Computed values

When Fe5Zn2Al (I4/mmm) is calculated with r²SCAN, the interband imaginary permittivity ε″ at 0.5 eV is 71, the interband imaginary permittivity ε″ at 0.75 eV is 68, the interband imaginary permittivity ε″ at 1 eV is 58, the interband imaginary permittivity ε″ at 1.25 eV is 31, the interband imaginary permittivity ε″ at 1.5 eV is 21 and the interband imaginary permittivity ε″ at 2 eV is 18. We ran r²SCAN on SrZn3C4O12 (R32, no. 155) and found that its second-order elastic constant C11 is 195 GPa, its second-order elastic constant C12 is 142 GPa, its second-order elastic constant C13 is 77.2 GPa, its second-order elastic constant C33 is 129 GPa, its second-order elastic constant C44 is 26.5 GPa and its second-order elastic constant C14 is 10.0 GPa. We ran HSE06 + spin-orbit coupling on valence-band holes in YPS (Pnma, no. 62) and found that its absolute Seebeck coefficient S(T = 300 K) at doping level N = 1e+18 cm⁻³ is 575 μV K⁻¹, its absolute Seebeck coefficient S(T = 300 K) at doping level N = 1e+19 cm⁻³ is 378 μV K⁻¹, its absolute Seebeck coefficient S(T = 300 K) at doping level N = 1e+20 cm⁻³ is 187 μV K⁻¹ and its absolute Seebeck coefficient S(T = 300 K) at doping level N = 1e+21 cm⁻³ is 65 μV K⁻¹. When Cu4LaSr3O8 (Pmc2_1, no. 26) is calculated with r2SCAN shifted to the HSE06 gap, the theoretical absorption threshold measured from the band-gap energy is 0.49 eV, the threshold energy for direct absorption of 10 per micrometer is 3.17 eV, the absorption coefficient at 589 nm from direct transitions is 0.00 per μm and the theoretical maximum power conversion efficiency of a 0.5 μm thick solar cell from direct absorption is 5.5 %. We ran r2SCAN+rVV10 on amorphous Ga61In15Zn13Si11 oxide (remark: a learned potential made the glass) and found that its mass density ρ_m is 5.14 g/cm³. We ran r²SCAN on D022 titanium trialuminide (I4/mmm, no. 139) and found that its hyperbolic bandwidth is 0.00 eV, its CIELAB chroma is 6, its lightness L* is 79, its a* is -5, its yellowness (b*) is 2 and its lowest principal plasma energy is 4.14 eV. We ran r2SCAN+rVV10 on CH3Cl3Sn (Pnma, no. 62) and found that its electron DOS mass m_de is 0.74 m0, its N_C (300 K) is 1.6e+19 cm⁻³, its splitting between the lowest and second-lowest conduction bands is 0.38 eV, its effective mass of a hole (m*_h) is 2.3 m0, its hole density-of-states effective mass is 4.4 m0 and its effective density of states in the valence band at 300 K is 2.3e+20 cm⁻³. When Cmcm Pd3S(001) on Fdd2 Au2O3(110) is calculated with r2SCAN+rVV10, the shortest interatomic distance across the interface is 1.99 Å and the interface dipole Δ is -1.77 eV. When Sn2Ni4Sr (I4/mcm, no. 140) is calculated with r²SCAN, the second-order elastic constant C11 is 170 GPa, the second-order elastic constant C12 is 66.8 GPa, the second-order elastic constant C13 is 81.1 GPa, the second-order elastic constant C33 is 210 GPa, the second-order elastic constant C44 is 41.3 GPa and the second-order elastic constant C66 is 17.5 GPa. We ran r²SCAN on SnGaIn4 (C2/m, no. 12) and found that its orbital-resolved DOS at E_F for In 5s (eV⁻¹ per In atom) is 0.11, its orbital-resolved DOS at E_F for In 5p (eV⁻¹ per In atom) is 0.31, its orbital-resolved DOS at E_F for Ga 4s (eV⁻¹ per Ga atom) is 0.074, its orbital-resolved DOS at E_F for Ga 4p (eV⁻¹ per Ga atom) is 0.27, its orbital-resolved DOS at E_F for Sn 5s (eV⁻¹ per Sn atom) is 0.080 and its orbital-resolved DOS at E_F for Sn 5p (eV⁻¹ per Sn atom) is 0.40. We ran r²SCAN on AlPt5Mg4 (P4/mmm, no. 123) and found that its average volume of magnesium atoms by Bader partitioning is 5.2 Å^3, its average volume of platinum atoms by Bader partitioning is 25.5 Å^3 and its average volume of aluminum atoms by Bader partitioning is 4.5 Å^3. When MnNaKO2 (Cccm, no. 66) is calculated with r2SCAN+U, the second-order elastic constant C11 is 106 GPa, the second-order elastic constant C12 is 27.7 GPa, the second-order elastic constant C13 is 48.5 GPa, the second-order elastic constant C22 is 69.9 GPa, the second-order elastic constant C23 is 50.0 GPa and the second-order elastic constant C33 is 113 GPa. We ran r²SCAN on Ga3Pd4MgY2 (P-4m2, no. 115) and found that its interband imaginary permittivity ε″ at 0.5 eV is 99, its interband imaginary permittivity ε″ at 0.75 eV is 48, its interband imaginary permittivity ε″ at 1 eV is 32, its interband imaginary permittivity ε″ at 1.25 eV is 24, its interband imaginary permittivity ε″ at 1.5 eV is 16 and its interband imaginary permittivity ε″ at 2 eV is 9.3. We ran r²SCAN on W2V (Fmmm, no. 69) and found that its bulk elastic modulus is 276 GPa. When CdMg3Se4 (R-3m, no. 166) is calculated with HSE06, the theoretical E_g (direct) is 2.348 eV. When Ag2AuSe2 (C2/m, no. 12) is calculated with LDA (remark: doubtful: it includes the strain energy of another functional's geometry), the formation enthalpy is 0.1 eV per atom. When Sn4Au3CuCa2 (P-4m2, no. 115) is calculated with r²SCAN, the Sn 5p orbital occupancy per atom is 3.2 and the Sn 5p-band center vs. E_F (occupied states) is -3.08 eV. When BaPdPtSn (R3m) is calculated with r²SCAN, the minimum Pt–Sn interatomic distance is 2.70 Å, the minimum Pd–Sn interatomic distance is 2.72 Å and the minimum Ba–Pd interatomic distance is 3.28 Å. We ran DD-RSH-CAM on Cl on Se's site in CsGaSe3 (P21/c) (site 4e at 0.5 0.67 0.69) and found that its charge-state transition level (+/-) referenced to the VBM is 1.68 eV and its charge-state transition level (+/-) under the CBM is 1.86 eV. When lithium osmate (R-3c, no. 167) is calculated with r²SCAN, the theoretical minimum vertical gap between the valence and conduction bands is 0.87 eV and the bandgap calculated with spin–orbit coupling (SOC) is 0.37 eV. We ran r²SCAN on the (001) surface of TiVO4 (C2/m) (18.5 Å film) and found that its net spin moment is 0.2 Bohr magnetons per atom. We ran r²SCAN on Ba2LaNbO6 (R-3) and found that its linear pressure coefficient of E_g is 15.9 meV/GPa, its theoretical volumetric deformation potential of the energy gap is -2.04 eV, its theoretical direct band gap deformation potential ∂E_g,dir/∂ln V is -3.04 eV and its bulk modulus (K) is 129 GPa. We ran r²SCAN on the (110) surface of GaAl3P4 (P-43m) (ending in GaAlP2 over Al2P2, from the bulk band edges) and found that its E_vac − E_CBM is 4.0 eV. When Co3MnSc2 (P6_3/mmc, no. 194) is calculated with r²SCAN (remark: metallic, and in good metals electrons carry most of the heat), the Pugh ratio (K/G) is 2.95, the longitudinal speed of sound is 5.33 km s⁻¹, the transverse speed of sound is 2.58 km s⁻¹, the average sound velocity is 2.89 km s⁻¹, the T_D is 354 K and the κ_L,min is 0.99 W/m·K.